Simulation summary

PRbSSe2 (space group Immm) / r²SCAN+rVV10 / volume per atom 29.1 Å3/atom
Au6Ba2GeIn (space group C2/m) / r2SCAN / volume per atom 25.9 Å3/atom